First-principles data

AsFNi [P2₁]; r²SCAN; As quadrupolar coupling magnitude: 137 MHz; highest-frequency As NQR line: 78.1 MHz; electric field gradient (EFG) Vzz at fluorine nuclei: -9.52 ×10²¹ V/m²; F quadrupolar asymmetry parameter ηQ: 0.27
As₃O₉Y [Cc]; r²SCAN; C46: 2.7 GPa
O₄SbV [P2₁/c], calculated at 300 K; r²SCAN; upper cut-off frequency enclosing 50% of the integrated spectral thermal conductivity κ(ω): 98 cm-1; upper cut-off frequency enclosing 90% of the integrated spectral thermal conductivity κ(ω): 233 cm-1
Cs₂GaSb₂ [Pnma]; r2SCAN+rVV10; bulk modulus: 17 GPa
SeTe₄Zn₅ [P3m1]; r2SCAN+rVV10; shear modulus: 25 GPa; E-modulus: 65 GPa
BaFS₂Sc [P4/mmm]; r2SCAN shifted to the HSE06 gap; ordinary refractive index at 589 nm: 2.57; index of refraction along c at a wavelength of 589 nm: 2.09
In₃La₂Y₂ [Cmmm]; r²SCAN; electric field gradient (EFG) Vzz at lanthanum nuclei: -9.02 ×10²¹ V/m²; La quadrupolar asymmetry parameter ηQ: 0.35; La quadrupolar coupling magnitude: 44.9 MHz; highest-frequency La NQR line: 9.51 MHz; electric field gradient (EFG) Vzz at yttrium nuclei: 0.10 ×10²¹ V/m²; Y quadrupolar asymmetry parameter ηQ: 0.25
Sb₂Sc₂Se₃Te₃ [Pm]; HSE06+D3; computed smallest valence-to-conduction band gap at the same k-point: 0.759 eV
Al₄Au₅ [Immm]; r²SCAN; interband imaginary permittivity ε″ at 3 eV: 13; interband imaginary permittivity ε″ at 5 eV: 4.4
BO₈PPb₄ [P2₁/c], S_{O} defect, Wyckoff site 4e at 0.21, 0.72, 0.16, growth conditions giving the lowest defect formation energy; r2SCAN with HSE06 band edges (remark: further charges may be stable); formation energy at the VBM for charge state +4: -2.09 eV; formation energy at the VBM for charge state +2: -0.64 eV; formation energy at the VBM for charge state 0: 1.07 eV
a-HfO₂–crystalline MoWN₂ interface, with 2 interfacial O atoms per nm²; r2SCAN with HSE06 band edges (remark: a learned potential made the glass; doubtful); p-type Schottky barrier: 3.726 eV
F₆LiScSr [P-31c]; r²SCAN; computed energy gap: 7.99 eV
CoMg₅Pd₄ [P4/mmm]; r²SCAN; electronic DOS in a window of about ±0.2 eV centered on the Fermi energy: 0.358 states/eV per atom
stannite Ag₂SnTe₄Zn; r2SCAN+rVV10; Ag 4d partial density of states at the Fermi level per eV per Ag atom: 0.007; Zn 3d partial density of states at the Fermi level per eV per Zn atom: 0.001; Sn 5s partial density of states at the Fermi level per eV per Sn atom: 0.001; Sn 5p partial density of states at the Fermi level per eV per Sn atom: 0.00; Te 5s partial density of states at the Fermi level per eV per Te atom: 0.00; Te 5p partial density of states at the Fermi level per eV per Te atom: 0.018
CoIn₂ [P4/mmm]; N12-SX; electronic DOS in a window of about ±0.2 eV centered on the Fermi energy: 0.386 states/eV per atom; mean magnitude of the group velocity on the Fermi surface: 8.875 10⁵ m/s
AuBa₂Sn [P2₁/m]; r²SCAN; average Bader charge of Ba: 1.21 e; average Bader charge of Au: -1.28 e; average Bader charge of Sn: -1.14 e
O₅PbSe₂ [P2₁/c]; r²SCAN; F_vib(50 K): 58 meV atom⁻¹; F_vib(100 K): 54 meV atom⁻¹; F_vib(200 K): 37 meV atom⁻¹; F_vib(298 K): 13 meV atom⁻¹; F_vib(600 K): -100 meV atom⁻¹; F_vib(1000 K): -305 meV atom⁻¹
AuMg₂Rh [P4/mmm]; PBEsol + spin-orbit coupling; ωp: 5.0 eV; root-mean-square Fermi velocity: 0.72 ×10⁶ m/s; electron–phonon coupling-weighted log-average phonon energy ħω_log: 12 meV; α²F(ω)/ω-weighted RMS phonon energy: 18 meV; λ⟨ω²⟩: 52 meV²; phonon energy ħω where cumulative λ(ω) reaches λ/2: 9.4 meV
In₂MoO₆ [P4₂/mnm]; r²SCAN; B/G: 2.55; longitudinal elastic wave velocity (vl): 6.75 km/s; transverse wave speed cT: 3.43 km/s; Debye velocity: 3.84 km/s; T_Debye: 495 K; κL,min: 1.4 W/m·K
NiPd₂Sn₄ [R-3m]; GGA-PBEsol; electronic DOS in a window of about ±0.2 eV centered on the Fermi energy: 0.371 states/eV per atom
O₈SiZr₃ [I-42m]; r²SCAN; bulk modulus: 228 GPa
BeHgS₂(010) surface [Pmn2₁], 7.6 Å slab; HSE; surface ionization potential (IP): 5.96 eV
MgS₃Zn₂ [Imm2]; r²SCAN; maximum thickness-shear electromechanical coupling coefficient k²: 1.6 %; maximum effective transverse piezoelectric coefficient e31,f: 0.21 C/m2; maximum thin-film energy harvesting figure of merit: 0.6 GPa
BiI₃Ra₃ [Pm-3m]; r2SCAN+rVV10; E_f: -1.68 eV per atom